## rock-salt nickel oxide
r2SCAN+U results
net magnetization: 0.00 T
FM stabilisation energy against the most favourable competing order: -109.6 meV per magnetic atom

## Ba₃Te₂Se (space group #71)
r2SCAN+rVV10 results
compression modulus: 35 GPa

## ZnTeO₄ (space group #60)
r2SCAN results
electron effective mass m*: 0.38 m0

## HfGe (space group Cmcm), (010) surface, slab: large
the study of adsorption in HSE06+D4 (starting from r2SCAN's structures) results
ΔE_ads of H (HSE06-D4): 0.27 eV

## SrCaScO₃Cl (space group #129)
r2SCAN+rVV10 results
ρ_calc: 3.87 g/cm³
energy above the convex hull of competing phases: 64 meV per atom
atomisation energy per atom: 5.97 eV per atom

## Sc₂O₂Se (space group #194), holes
r2SCAN + spin-orbit coupling results
(S²σ/τ)_max at T = 600 K subject to abs(S) ≥ 100 μV/K: 14 ×10¹⁰ W/(m K² s)

## BaSr3Cu2Co2O12 (space group Cmm2)
HSE06 results
maximum absolute local magnetic moment on Co (atomic-sphere integration): 2.67 μB
maximum absolute local magnetic moment on Cu (atomic-sphere integration): 0.85 μB
maximum absolute local magnetic moment on O (atomic-sphere integration): 0.26 μB

## Bi2Ti2O7 (space group C2/m)
r2SCAN results
Ti quadrupolar coupling constant CQ (absolute value): 10.9 MHz
highest Ti NQR frequency: 2.33 MHz

## KSr2AtO6 (space group R-3)
r2SCAN results
average volume per atom: 17 Å^3/atom

## Ag₂InGaTe₂Se₂ (space group #5)
r2SCAN + spin-orbit coupling results
remark: The undoped crystal's own electrons and holes change the coefficient by 10 μV/K or more up to 10¹⁸ per cm³ at 600 K and up to 10¹⁹ at 900 K, and the second set's often at heavier doping and lower temperature too. Those values, of which some even have their sign reversed, hang on the gap, and on giving electrons and holes the same relaxation time. r2SCAN usually makes a gap too narrow. HSE06 gives these bands a gap of 0.99 eV
undoped Seebeck coefficient along the third-best conducting direction at 300 K: -734 uV/K
undoped Seebeck coefficient along the third-best conducting direction at 600 K: -359 uV/K
undoped Seebeck coefficient along the third-best conducting direction at 900 K: -241 uV/K

## HfZr₂S₆(112̄0) surface (space group #164), 9.4 Å thin film
PBEsol results
remark: doubtful: the gap is so narrow that the bands may be crossed or inverted
calculated energy gap: 0.1 eV

## HgFeHF₆ (space group #1)
r2SCAN+U results
electron density-of-states effective mass: 0.83 m0
effective density of states in the conduction band at 300 K: 1.9e+19 cm⁻³
energy separation to the next conduction band of the same spin: 0.24 eV
hole eff. mass: 4.1 m0
hole DOS effective mass: 6.4 m0
valence band effective density of states Nv at 300 K: 4.1e+20 cm⁻³

## Sc₂ZrAg (space group #44)
r2SCAN results
T_lum (film thickness 10 nm): 25 %
hyperbolic window width: 0.00 eV
mean ε2 over 800–2500 nm (interband only, no Drude term): 43

## Cs3Ag2NpBr9 (space group P-3m1)
r2SCAN+rVV10 results
splitting between the top valence band and the next same-spin band: 0.00 eV

## Ca3SnTe4 (space group P4/mmm), electrons
HSE06 + spin-orbit coupling results
maximum PF/τ at 300 K: 12 ×10¹⁰ W/(m K² s)
maximum PF/τ at 600 K: 36 ×10¹⁰ W/(m K² s)
maximum PF/τ at 900 K: 66 ×10¹⁰ W/(m K² s)

## Zr₃MnRu₂ (space group #123)
r2SCAN results
magnetic moment: 0.0 μB/atom